Calculated properties

crystal & space group & system & method & result \\
\hline
delta′-NbN & P63/mmc & -2% biaxial strain in the (0001) plane & PET-MAD-S 1.6 (machine-learned potential) & ΔE vs. the undeformed cell 17.66 meV atom⁻¹; mean in-plane stress σ_∥ (positive = tensile) -14.17 GPa \\
delafossite AgInO2 & R-3m, No. 166 & +4.5% biaxial strain in the (0001) plane & CHGNet 0.3.0 (machine-learned potential) & ΔE vs. the undeformed cell 24.77 meV atom⁻¹; mean in-plane stress σ_∥ (positive = tensile) 5.282 GPa \\
cubic ReO3 & Pm-3m, No. 221 & -2.25% uniaxial strain along [110] & PET-OMAD-S (machine-learned potential) & ΔE vs. the undeformed cell 5.078 meV atom⁻¹; stress along the uniaxial loading direction (positive for tension) -5.467 GPa \\
zinc-blende BeS & F-43m & +3% uniaxial strain along [111], other dimensions held & PBE & ΔE vs. the undeformed cell 7.367 meV atom⁻¹; stress along the uniaxial loading direction (positive for tension) 5.618 GPa \\